Calculated properties

| formula | space group | case | theory | remark | result |
|---|---|---|---|---|---|
| La1 Mg4 Ni1 | Pmma, no. 51 | - | DFT-r2SCAN | - | product of resistivity and electron mean free path along the least favourable axis 25.4 ×10⁻¹⁶ Ω m² |
| Ca2 Ge3 Pt4 Ti1 | P-4m2, no. 115 | - | DFT-r2SCAN | - | plasma frequency 2.96 eV; rms electron group velocity at E_F 3.49 ×10⁵ m/s; ρ_0 × λ 21.0 ×10⁻¹⁶ Ω m²; smallest principal plasma frequency 2.77 eV; highest plasma frequency ω_p in any direction 3.06 eV; resistivity scaling figure of merit ρλ for the best axis 19.7 ×10⁻¹⁶ Ω m² |
| Al1 B2 Mn5 Ta2 | P4/mbm, no. 127 | - | DFT-r2SCAN | - | product of resistivity and electron mean free path along the least favourable axis 36.5 ×10⁻¹⁶ Ω m²; transport spin polarization 30 % |
| Li2HPSe4 | P1 | - | evGW@r²SCAN | - | theoretical minimum direct band gap 3.838 eV |
| Br2 Cs1 | I4/mmm, no. 139 | - | r²SCAN+rVV10 | - | average Bader charge of Cs 0.85 e; average Bader charge of Br -0.42 e |
| LiPdCd | P3m1 | - | DFT-r2SCAN | - | absorption cross section per unit volume of a small sphere in water from 400 to 700 nm 23 μm²/μm³; absorption cross section per unit volume of a small sphere in water from 700 to 1350 nm 6.4 μm²/μm³ |
| Be1 Mg1 S3 Zn1 | P21/c, no. 14 | - | r²SCAN+rVV10 | - | enthalpy of formation -1.15 eV atom⁻¹ |
| Hf5 N3 Sc1 | C2/m, no. 12 | - | DFT-r2SCAN | - | n(Sc 3d) per atom summed over filled states 1.8; occupied Sc 3d band centre relative to E_F -1.99 eV; n(Hf 5d) per atom summed over filled states 2.8; occupied Hf 5d band centre relative to E_F -2.30 eV; n(N 2p) per atom summed over filled states 4.1; occupied N 2p band centre relative to E_F -5.09 eV |
| Al1 B1 Ba1 F2 O3 | P-62c, no. 190 | interstitial hydrogen atom, under the most favorable growth conditions for the defect | r²SCAN with HSE06 band edges | - | defect formation energy at mid-gap 1.93 eV |
| Au3 In1 Mg4 Sr2 | P-4m2, no. 115 | - | DFT-r2SCAN | - | absorption cross section per unit volume of a small sphere in water from 400 to 700 nm 30 μm²/μm³; absorption cross section per unit volume of a small sphere in water from 700 to 1350 nm 3.7 μm²/μm³ |
| Ni1 Si2 | Cmce, no. 64 | - | DFT-r2SCAN | - | C44 87.5 GPa; C55 74.3 GPa; C66 69.9 GPa |
| Pbcn MgTe2O5(110) on Pnnm FeAs2(010) | - | - | r²SCAN+rVV10 | - | separation work 0.72 J m⁻²; shortest interfacial contact distance 2.02 Å; interface dipole potential step ΔV 0.14 eV |
| cinnabar HgTe | - | iodine substituting for tellurium, under the most favorable growth conditions for the defect | r²SCAN+rVV10 with HSE06 band edges | further charges may be stable | defect formation energy at mid-gap 0.65 eV |
| Co1 Ta2 V3 | R-3m, no. 166 | - | DFT-HSE06 | - | theoretical band gap E_g 0.00 eV |
| CaInAsS | R3m | - | DFT-PBEsol | doubtful | ε(0) 13.4 |
| Sc4In2O | I4/mmm | (001) surface | DFT-r2SCAN | - | adsorption energy of intact NH3 (r²SCAN) -1.19 eV |